First-principles data

| crystal | space group | method | calculated blueshift of the absorption onset from the bandgap [eV] | direct absorption onset at α = 10 μm⁻¹ [eV] | 589 nm absorption coefficient due to k-conserving transitions [per μm] | theoretical maximum power conversion efficiency of a 0.5 μm thick solar cell from direct absorption [%] |
|---|---|---|---|---|---|---|
| Na3Mn2TaSe6 | C2/m | r2SCAN shifted to the HSE06 gap | 0.09 | 1.54 | 21 | 30.3 |
| IrAlInO6 | P-31c, no. 163 | r2SCAN shifted to the HSE06 gap | 0.08 | 1.98 | 20 | 25.3 |